DFT results

SevenNet-l3i5 (machine-learned potential) predicts that BeZn3Se2Te2 in Pmm2 has a conventional cell volume of 199.1 Å³ and a number of formula units Z of 1. r2SCAN meta-GGA predicts that orthorhombic Mg6Hg3Ga2 in Ibam has a unit cell volume of 910.4 Å³, a number of atoms in the cell of 44 and a volume per atom of 20.69 Å³. PET-OMat-S (machine-learned potential) predicts that inverse Heusler Mn2CoSi in F-43m has a unit cell volume (Z = 4) of 178.4 Å³. r2SCAN meta-GGA gives hexagonal Th3TlC2 in P63/mmc a cell volume V of 283.3 Å³, a number of formula units Z of 2 and a volume per atom of 23.61 Å³. PET-OMat-S (machine-learned potential) predicts that monoclinic SnC in Cm has a unit cell volume (12 atoms) of 201.5 Å³. HSE12 predicts that PtZn3 in I4/mmm has a unit cell volume (8 atoms) of 113.7 Å³. vdW-DF-C09 predicts that tetragonal HfIn2 in P4/mmm has a unit cell volume (3 atoms) of 68.88 Å³. r2SCAN meta-GGA predicts that orthorhombic ordered Cs0.5K0.5AlO2 in Pca21 has a conventional cell volume of 1010 Å³ and a number of atoms in the cell of 64. DFT (PBE) gives HfZrN2 in P-1 a volume of the unit cell of 95.18 Å³ and a number of atoms in the cell of 8. DFT (PBE) gives cubic Ba2ZrSnO6 in Fm-3m a volume of the unit cell (40 atoms) of 594.3 Å³. rev-vdW-DF2 gives tetragonal CaTiO3 in P4mm a unit cell volume of 59.07 Å³ and a number of formula units Z of 1. MACE-MPA-0 (machine-learned potential) predicts that orthorhombic YLuAu2In4 in Amm2 has a unit cell volume of 369.3 Å³ and a number of formula units Z of 2. DFT (PBEsol) gives AlCu in R-3m a unit cell volume (hexagonal axes) of 79.91 Å³ and a number of formula units Z of 3. SevenNet-0+D3(BJ) (machine-learned potential) gives rhombohedral In2SeS in R3m a unit cell volume (hexagonal axes) of 332.5 Å³ and a number of formula units Z of 3. vdW-DF3-opt1 predicts that tetragonal AuPt2Zn in I-4m2 has a cell volume (Z = 2) of 122.6 Å³ and a volume per atom of 15.32 Å³. r2SCAN meta-GGA predicts that monoclinic W3Ni4Pt2 in C2/m has a unit cell volume (Z = 2) of 238.1 Å³ and a volume per atom of 13.23 Å³. HSE06 hybrid DFT predicts that InAuO2 in P63/mmc has a volume of the unit cell (Z = 2) of 118.0 Å³. r2SCAN meta-GGA predicts that monoclinic Sr2Ag2F7 in C2/m has a volume of the conventional unit cell (Z = 2) of 454.5 Å³. r2SCANh gives cubic BaAcGaTiO6 in F-43m a volume of the conventional unit cell (40 atoms) of 496.4 Å³ and a volume per atom of 12.41 Å³. r2SCAN meta-GGA gives rhombohedral LuYBi2 in R-3m a cell volume V (hexagonal axes) of 368.4 Å³, a number of atoms in the cell of 12 and a volume per atom of 30.70 Å³. r2SCAN+rVV10 gives orthorhombic Sr3Zn4Ge4 in Immm a unit cell volume (Z = 2) of 484.2 Å³. DFT (PBEsol) gives tetragonal Rb2NiO2 in I4/mmm a cell volume of 221.0 Å³, a number of atoms in the cell of 10 and a volume per atom of 22.10 Å³. r2SCAN meta-GGA predicts that hexagonal Ti2TaGaC2 in P63/mmc has a conventional cell volume of 153.2 Å³, a number of atoms in the cell of 12 and a volume per atom of 12.77 Å³. SevenNet-0 (machine-learned potential) gives rhombohedral YGa4N5 in R-3m a unit-cell volume (hexagonal axes, Z = 3) of 324.5 Å³ and a volume per atom of 10.82 Å³.